DFT results

When AlBCaO4 in Ccc2, orthorhombic is calculated with r2SCAN meta-GGA, the phonon thermal conductivity κph in the direction where it is highest, from the Boltzmann equation with r2SCAN at room temperature is 4.61 W/(m·K).

When Ge7S3Sn6Te10 in R3, rhombohedral (temperature: 300) is calculated with r2SCAN+rVV10, the phonon thermal conductivity κph in the direction where it is highest, from the Boltzmann equation with r2SCAN at room temperature is 1.29 W/(m·K), the lattice contribution to the thermal conductivity at room temperature (directional average, single isotope per element, r2SCAN + BTE) is 1.12 W/(m·K), the 4-phonon to total scattering rate ratio for heat-carrying modes (phonon BTE, r2SCAN, 300 K) is 7.8 %, the Λ at κ_cum/κL = 0.5 (r2SCAN phonon BTE, 300 K) is 19.3 nm, the r2SCAN phonon thermal conductivity in the a direction at room temperature from Boltzmann transport theory is 1.29 W/(m·K) and the r2SCAN lattice thermal conductivity κL in the b direction at room temperature from the phonon Boltzmann equation is 1.29 W/(m·K).